First-principles data

Q: What does r2SCAN meta-GGA give for Ti$_2$Cr$_3$Si in R$\bar{3}$m, #166?
A: The energy above hull (E$_{hull}$) is 168 meV/atom, the E$_{coh}$ is 4.27 eV atom⁻¹, the N(E$_F$) is 0.94 per eV per atom, the Sommerfeld parameter γ from the bare DOS at E$_F$ is 13.32 mJ/(mol K²) and the mass density is 5.86 g/cm³.